MnPt3Ge [P-1] | r²SCAN | cell volume V: 153.3 Å³ | number of formula units Z: 2 | volume per atom: 15.33 Å³
cubic ZrO2 [Fm-3m] | PBEsol | cell volume V (Z = 4): 129.6 Å³